[r²SCAN+U ΔSCF, scaled to measurement] Cs3CaH5 (space group Immm): estimated position of the lowest-energy 4f–5d absorption of trivalent cerium = 2.17 eV
[r2SCAN] Fe5B2 (space group Cmmm): formation energy per atom = -0.19 eV atom⁻¹
[r2SCAN] ZrTiNb (space group C2/m): V/N = 19.6 Å³/atom
[r2SCAN] (011)-oriented HfFe2Si2 surface (space group Pbcm), top layer Hf, then Si: E_vac − E_F = 4.33 eV